Computed values

According to r²SCAN, Au2InLaO4 (P-3m1, #164) has a conventional cell volume (8 atoms) of 137.8 Å³.

According to PET-OMat-S (machine-learned potential), Ga2AlAs3 (P3m1) has a unit cell volume (Z = 1) of 142.3 Å³.

According to r2SCAN+U, CuO3Ta (C2/m, #12) has a unit cell volume of 550.4 Å³, a number of formula units Z of 8 and a volume per atom of 13.76 Å³.

At the PET-OMAD-S (machine-learned potential) level, FO2Ta (P4/mmm, #123) shows a volume of the unit cell (Z = 1) of 60.59 Å³ and a volume per atom of 15.15 Å³.

At the HSE06 level, NNi2Si2Sr (Fmmm, #69) shows a unit cell volume (Z = 4) of 344.1 Å³.

At the r2SCAN+rVV10 level, Co5NiTe12 (C2/m, #12) shows a unit cell volume of 831.6 Å³ and a number of atoms in the cell of 36.

At the optB88-vdW level, Ca2Sb (P4/nmm) shows a unit cell volume of 185.6 Å³ and a number of atoms in the cell of 6.

According to r2SCAN+rVV10, AgBi2O6Sb (P-1, #2) has a conventional cell volume (40 atoms) of 586.0 Å³ and a volume per atom of 14.65 Å³.

According to r²SCAN, GeTi (Pnma, #62) has a unit cell volume of 127.5 Å³ and a number of atoms in the cell of 8.

According to GGA-PBE, AsGa3In3PSb4 (Cm, #8) has a unit-cell volume of 726.0 Å³, a number of formula units Z of 2 and a volume per atom of 30.25 Å³.

At the revTPSS level, HfMoP (P-62m, #189) shows a unit cell volume (Z = 3) of 138.4 Å³ and a volume per atom of 15.38 Å³.

At the GGA-PBE level, Ge3N8Zr3 (R3, #146) shows a unit-cell volume (hexagonal axes, Z = 3) of 578.4 Å³.